Calculated properties

Compound, Space group, Theory, Volume [Å³/atom]
HgInGaS4, I-4, r2SCAN+rVV10, 24
ThCr2Si2-type NpCo2Si2, -, GGA-PBEsol, 14
Mg-Pd-Sn compound Mg5PdSn, P4/mmm, r²SCAN, 21
CCl3F3Ge, C2/m, HSE06+D3, 23